Computed values

Crystal & Space group & Functional & Lightness in the CIE L*a*b* color space & Colour parameter a* & b* (CIELAB color) & C* (CIELAB color) \\
\hline
hexagonal BaPt6B2 & P6/mmm, no. 191 & DFT-r2SCAN & 73 & 0.00 & -4 & 4 \\
orthorhombic YMg3Pd2 & Immm, no. 71 & DFT-r2SCAN & 86 & -4 & 8 & 9 \\
tetragonal Fe4Rh5Pt & P4/mmm, no. 123 & DFT-r2SCAN & 81 & 0.00 & -1 & 1 \\
orthorhombic TiIn2 & Cmmm, no. 65 & DFT-r2SCAN & 77 & 2 & 1 & 2 \\